First-principles data

r²SCAN gives MnP4 [Cc] a Kurtz–Perry effective second-harmonic generation coefficient dKP of 62.9 pm/V, a largest nonlinear optical coefficient d with fundamental and second harmonic polarised in the same direction of 134 pm/V and a Miller's delta of 0.016 pm/V.
r²SCAN gives Zr3Ni4Bi4 [I-42m] a Kurtz–Perry effective second-harmonic generation coefficient dKP of 216 pm/V, a largest nonlinear optical coefficient d with fundamental and second harmonic polarised in the same direction of 295 pm/V and a Miller's delta of 0.030 pm/V.
r²SCAN predicts that Ba2MgGe2O7 [P-42_1m] has a Kurtz–Perry effective second-harmonic generation coefficient dKP of 0.04 pm/V, a largest nonlinear optical coefficient d with fundamental and second harmonic polarised in the same direction of 0.05 pm/V and a Miller's delta of 0.005 pm/V.